DFT-r2SCAN gives La₃Pd₄Ge₂Si₂ in Immm, No. 71 a V/N of 21.0 Å³ per atom.
DFT-r2SCAN gives a neutral Al vacancy in CuZn2AlSe4 in I-42m (Al-rich) an unrelaxed formation energy E_f of 4.65 eV.
DFT-r2SCAN gives ordered Ba₀.₅Sr₀.₅TiN₂ in P4mm, No. 99 an energy above the convex hull of 14 meV/atom, an atomisation energy per atom of 5.60 eV per atom and a ρ of 5.12 g/cm³.
DFT-r2SCAN gives Ga₃AlPN₃ in Pm, No. 6 (uniaxial [100] strain of +1.6%, laterally clamped) a lowest zone-centre optic mode frequency (negative when imaginary) of 101.5 cm-1.
DFT-HSE06 gives Ag₂CdZrSe₂Te₂ in Fmm2, No. 42 a calculated minimum direct energy gap of 1.503 eV and a harmonic mean of the directional hole effective masses of 0.646 m_0.
HSE03 predicts that the (110) facet of RuCoNi in I4mm, No. 107 (thickness t = 10.8 Å) has a calculated bandgap energy of 0.00 eV.
r²SCAN+rVV10 with HSE06 band edges predicts that Ruddlesden-Popper Ca₃Ti₂O₇ (100) on a tetragonal BaO₂ (001) substrate has a band offset VBM(Ca₃Ti₂O₇) − VBM(BaO₂) of -0.222 eV and a band offset CBM(Ca₃Ti₂O₇) − CBM(BaO₂) of -0.0464 eV.
DFT-PBEsol gives a film, in (010) orientation, of VCr (approx. thickness: 10 Å, orientation: {110} (parent cubic basis), substitution: Mo for outermost Cr) a mean nearest-neighbor separation of 2.464 Å, an out-of-plane distance between the outermost atoms of 8.503 Å and a substituent–host NN distance in the slab of 2.464 Å.
DFT-r2SCAN predicts that BaCa₂O₃ in P-3m1, No. 164 has an average LO phonon energy of 59 meV.
MACE-MPA-0 (machine-learned potential) gives NaICl₂ in P6₃/mmc, No. 194 a G_Hill of 3.87 GPa, a Young's modulus E in the Hill approximation of 10.50 GPa, an elastic modulus C11 of 11.91 GPa, an elastic modulus C12 of 3.85 GPa, an elastic modulus C13 of 11.37 GPa and an elastic modulus C33 of 71.26 GPa.
r²SCAN+rVV10 gives KUSe₄ in C2/m, No. 12 a V/N of 28.9 Å³ per atom.
MACE-MPA-0+D3(BJ) (machine-learned potential) gives NaLi₂Rh₃S₆ in R-3, No. 148 a V/N of 16.0 Å³ per atom.